SrRu2Ga2B in P4/mmm, #123 by r²SCAN → CIELAB lightness L* 70, a* -3, CIE 1976 b* coordinate 3, chroma in the CIE L*a*b* colour space 5
AgIn3Bi2 in Cmcm, #63 by r2SCAN+rVV10 → N(E_F) including spin-orbit coupling 0.38 per eV per atom
Y6CoCu5 (001) surface in Immm, #71, 7.2-Å-thick slab by r2SCAN+rVV10 → electron work function 3.31 eV
Ti2Nb2C3 in C2/m by PBEsol → density of states within about 0.2 eV of the Fermi energy 0.380 states/eV per atom, Hill-averaged shear modulus G_H 135.3 GPa, Hill-averaged Young's modulus 338.1 GPa, ν_VRH 0.249, isotropic aggregate V_P 7.956 km/s, v_t (polycrystal) 4.598 km/s
LiAgMn2Cl6 in R3, #146 by r2SCAN+U → convex hull distance ΔE_hull 21 meV/atom, ρ 3.36 g/cm3
Th3P4 in I-43d, #220 by r²SCAN → mean on-site interatomic force constant (IFC) for Th 150 N/m, mean on-site interatomic force constant (IFC) for P 111 N/m
MgNi6In5 (100) surface in C2/m, #12, 13.1-Å-thick slab by HSE06 (remark: doubtful: it includes the strain energy of another functional's geometry) → γ_surf 1.16 J/m^2
Y2HfNi9 in R-3m, #166 by r²SCAN → mean atomic volume 13.7 Å^3/atom
Sc5RuRh4 in P4/mmm, #123 by r²SCAN (remark: metallic, and in good metals electrons carry most of the heat) → bulk/shear modulus ratio 2.26, v_l 5.69 km/s, transverse sound velocity 3.00 km/s, average sound velocity 3.35 km/s, Debye temperature 393 K, amorphous limit of the lattice thermal conductivity 1.0 W/(m K)
Mg2HgO3 in P4/nmm by r²SCAN → mean atomic volume 11.5 Å^3/atom
Na4PuMo4O16 in I41/a, #88 by r²SCAN → elastic shear modulus 20.0 GPa, tensile modulus 52.5 GPa, transverse contraction ratio 0.31, ρ 4.33 g/cm3, bulk modulus 46.7 GPa, A^U 0.24
Pt3AuB in C2/m, #12 by r²SCAN → CIELAB lightness L* 81, a* 1, CIE 1976 b* coordinate 13, chroma in the CIE L*a*b* colour space 13
NaBaIrH6 in F-43m, #216, Mn_{Ir}, 1 of 4 replaced by HSE06 → total magnetization of the cell 2 Bohr magnetons, maximum local spin moment 2.125 Bohr magnetons
Hg4ZnTe5 in R3m, #160 by GW (G₀W₀@HSE06) → calculated minimum direct band gap 0.26 eV, renormalisation factor Z at the valence-band maximum 0.74, spectral weight of the quasiparticle peak at the CBM 0.76
bct In(101)/TaN(11-20) (P-6m2) interface, coincidence cell 2 by r2SCAN+rVV10 → separation work 2.29 J/m^2, smallest cross-interface atomic separation 2.27 angstrom, ΔΦ (film relative to the substrate) -0.715 eV
C14H10FNOS in P-1 by r2SCAN+rVV10 shifted to the HSE06 gap → index of refraction at 589 nm along a principal axis tilted 16° from b 1.57, n(589 nm) at 29° from the a axis 2.02, n at 589 nm along the indicatrix axis 46° from the crystallographic c axis 2.50
GdGePO in R-3m, #166 by r2SCAN+rVV10 → magnetization M 0.00 μ_B/atom
Cu2ThSb2 in P-3m1, #164, lattice parameters set to Na2ThSb2 values by HISS+SOC → calculated E_g 0.66 eV
Ba3Au2Hg2As4 in P-3m1, #164 by r²SCAN → heat of formation -0.85 eV per atom
P63/mmc Ru(0001) on Pnma BaCu2S2(001) by r2SCAN+rVV10 (remark: this method failed a lab check: work of separation) → separation work 2.71 J/m^2
Ba5Al5Sn (0001) surface in P-6m2, #187, BaSn termination above Ba by r²SCAN → electron work function 2.80 eV
Pd2VSe3 in P21/m, #11 by r2SCAN+rVV10 → calculated E_g 0.00 eV
TlSc(SeO4)2 in C2/m, #12 by r²SCAN → average Tl Bader charge 0.89 e, average Sc Bader charge 2.21 e, average Se Bader charge 3.02 e, average O Bader charge -1.14 e
NaAu2Sb2 in C2/m, #12 by r2SCAN+rVV10 → heat of formation -0.23 eV per atom